Computed values

ZnSnSb₂ (#122) by r2SCAN0 => cell volume (16 atoms) 497.1 Å³, volume per atom 31.07 Å³
HfNb₂N₃ (#187) by MS2 => unit cell volume (12 atoms) 129.8 Å³
SrS₃ (#113) by r2SCAN => cell volume 180.6 Å³, number of atoms in the cell 8
face-centered cubic Ru by PBEsol => cell volume V 53.42 Å³, number of atoms in the cell 4